Simulation summary

| crystal | space group | method | result |
|---|---|---|---|
| Sr15ZnCo8Nb8O48 | P1 | r2SCAN+U | cell volume (Z = 1) 934.4 Å³ |
| Sr2CaZn9 | C2/m | SevenNet-l3i5 (machine-learned potential) | unit-cell volume 490.8 Å³; number of formula units Z 2; volume per atom 20.45 Å³ |
| CsBeBr3 (cesium beryllium bromide) | Cmc21 | HSE06 hybrid DFT | unit cell volume (Z = 4) 729.0 Å³; volume per atom 36.45 Å³ |
| Ga4Te2SeS | P3m1 | PBE+D3(BJ) | unit cell volume 211.6 Å³; number of formula units Z 1; volume per atom 26.45 Å³ |
| Na2Cu2SeTe | P4mm | GGA-PBEsol | volume of the conventional unit cell (6 atoms) 121.7 Å³ |
| Cs2RbNpCl6 (cesium rubidium neptunium chloride) | P21/c | r2SCAN+U | volume of the conventional unit cell 763.8 Å³; number of formula units Z 2 |
| Cr2Ge3O9 | C2/c | r2SCAN meta-GGA | volume of the conventional unit cell (Z = 4) 532.0 Å³; volume per atom 9.500 Å³ |
| Ga7AlN2As6 | R3 | GGA-PBE | unit cell volume (hexagonal axes, 48 atoms) 908.3 Å³ |